YFe2O5 (space group No. 2) was studied in r2SCAN+U (remark: the magnetic order is undecided), where its net magnetic moment equals 0.00 μB/atom.
W2FeB2 (space group No. 127) ([001] axis strained uniaxially by +1%) was studied in PBEsol+SOC, where its net magnetic moment equals 0.33 μB/atom.
CuIn2PSe2 (space group No. 119) was studied in r²SCAN, where its net magnetic moment equals 0.00 μB/atom.
Within GGA-PBEsol, Fe2CoIr6 (space group No. 162) (+1.5% equibiaxial strain in (0001)) is found to have a net magnetic moment of 0.73 μB/atom.
K3Ni5ZnAs6 (space group No. 44) was studied in r2SCAN+rVV10, where its net magnetic moment equals 0.00 μB/atom.
Within r²SCAN, BiPdTeO6 (space group No. 163) is found to have a net magnetic moment of 0.00 μB/atom.
Within r²SCAN, MoCo2Ru (space group No. 123) is found to have a net magnetic moment of 0.00 μB/atom.
ScZrNiIr (space group No. 216) was studied in r²SCAN, where its net magnetic moment equals 0.00 μB/atom.